DFT results

## tetragonal Fe₃O₈Sr₂Y [P4/mmm]
r²SCAN+U results
per-axis rms displacement of Sr atoms from equilibrium at 298 K: 0.085 angstrom
per-axis rms displacement of Y atoms from equilibrium at 298 K: 0.067 angstrom
per-axis rms displacement of Fe atoms from equilibrium at 298 K: 0.064 angstrom
per-axis rms displacement of O atoms from equilibrium at 298 K: 0.089 angstrom

## rhombohedral ordered Mg₀.₅Cd₀.₅S [R3̄m]
r2SCAN results
per-axis rms displacement of Mg atoms from equilibrium at 298 K: 0.101 angstrom
per-axis rms displacement of Cd atoms from equilibrium at 298 K: 0.099 angstrom
per-axis rms displacement of S atoms from equilibrium at 298 K: 0.091 angstrom

## MgHg2CdTe4 [I-42m]
r²SCAN+rVV10 results
per-axis rms displacement of Mg atoms from equilibrium at 298 K: 0.153 angstrom
per-axis rms displacement of Hg atoms from equilibrium at 298 K: 0.196 angstrom
per-axis rms displacement of Cd atoms from equilibrium at 298 K: 0.165 angstrom
per-axis rms displacement of Te atoms from equilibrium at 298 K: 0.144 angstrom

## kosmochlor (CrNaO₆Si₂)
r²SCAN+U results
per-axis rms displacement of Na atoms from equilibrium at 298 K: 0.106 angstrom
per-axis rms displacement of Cr atoms from equilibrium at 298 K: 0.056 angstrom
per-axis rms displacement of Si atoms from equilibrium at 298 K: 0.059 angstrom
per-axis rms displacement of O atoms from equilibrium at 298 K: 0.076 angstrom

## monoclinic FeLaO₆SnSr [Pc]
r²SCAN+U results
per-axis rms displacement of Sr atoms from equilibrium at 298 K: 0.080 angstrom
per-axis rms displacement of La atoms from equilibrium at 298 K: 0.074 angstrom
per-axis rms displacement of Fe atoms from equilibrium at 298 K: 0.063 angstrom
per-axis rms displacement of Sn atoms from equilibrium at 298 K: 0.055 angstrom
per-axis rms displacement of O atoms from equilibrium at 298 K: 0.085 angstrom

## orthorhombic perovskite O₃SrTc [Pnma]
r2SCAN results
per-axis rms displacement of Sr atoms from equilibrium at 298 K: 0.082 angstrom
per-axis rms displacement of Tc atoms from equilibrium at 298 K: 0.051 angstrom
per-axis rms displacement of O atoms from equilibrium at 298 K: 0.086 angstrom

## monoclinic FeSSb [P2₁/c]
r2SCAN results
per-axis rms displacement of Fe atoms from equilibrium at 298 K: 0.055 angstrom
per-axis rms displacement of Sb atoms from equilibrium at 298 K: 0.061 angstrom
per-axis rms displacement of S atoms from equilibrium at 298 K: 0.061 angstrom

## tetragonal CaF₆FeMn [P4₂nm]
r²SCAN+U results
per-axis rms displacement of Ca atoms from equilibrium at 298 K: 0.101 angstrom
per-axis rms displacement of Mn atoms from equilibrium at 298 K: 0.095 angstrom
per-axis rms displacement of Fe atoms from equilibrium at 298 K: 0.090 angstrom
per-axis rms displacement of F atoms from equilibrium at 298 K: 0.129 angstrom

## perovskite O₃PrRh
r2SCAN results
per-axis rms displacement of Pr atoms from equilibrium at 298 K: 0.069 angstrom
per-axis rms displacement of Rh atoms from equilibrium at 298 K: 0.056 angstrom
per-axis rms displacement of O atoms from equilibrium at 298 K: 0.079 angstrom

## orthorhombic Al₂Se₄Sr [Cccm]
r²SCAN+rVV10 results
per-axis rms displacement of Sr atoms from equilibrium at 298 K: 0.118 angstrom
per-axis rms displacement of Al atoms from equilibrium at 298 K: 0.102 angstrom
per-axis rms displacement of Se atoms from equilibrium at 298 K: 0.104 angstrom

## orthorhombic AsRhS [Pca2₁]
r2SCAN results
per-axis rms displacement of Rh atoms from equilibrium at 298 K: 0.053 angstrom
per-axis rms displacement of As atoms from equilibrium at 298 K: 0.057 angstrom
per-axis rms displacement of S atoms from equilibrium at 298 K: 0.060 angstrom

## rhombohedral O₆TeW [R3̄]
r2SCAN results
per-axis rms displacement of W atoms from equilibrium at 298 K: 0.050 angstrom
per-axis rms displacement of Te atoms from equilibrium at 298 K: 0.050 angstrom
per-axis rms displacement of O atoms from equilibrium at 298 K: 0.076 angstrom